{"compound": "Nb5Al", "space_group": "Cmmm", "method": "DFT-HSE06", "cell volume (12 atoms) [Å³]": 209.6}
{"compound": "YMnPtP2", "space_group": "I-4m2", "method": "SCAN+rVV10", "cell volume V (10 atoms) [Å³]": 148.0}
{"compound": "Ba2FeS3", "space_group": "Pnma", "method": "r2SCAN+rVV10", "unit cell volume [Å³]": 630.2, "number of atoms in the cell": 24}
{"compound": "Rb2CdSnTe4", "space_group": "I-42m", "method": "DFT-r2SCAN", "volume of the conventional unit cell (16 atoms) [Å³]": 598.0}
{"compound": "TiO2", "space_group": "P3221", "method": "DFT-PBE", "conventional cell volume [Å³]": 181.4, "number of atoms in the cell": 9, "volume per atom [Å³]": 20.15}
{"compound": "CaMnHf2Se6", "space_group": "Fdd2", "method": "DFT-r2SCAN", "cell volume V (Z = 8) [Å³]": 2053}
{"compound": "RhAl3", "space_group": "Cmcm", "method": "DFT-HSE06", "cell volume V (16 atoms) [Å³]": 231.4}
{"compound": "Rb2TlGaSe6", "space_group": "Cm", "method": "DFT-HSE06", "cell volume V (20 atoms) [Å³]": 613.4, "volume per atom [Å³]": 30.67}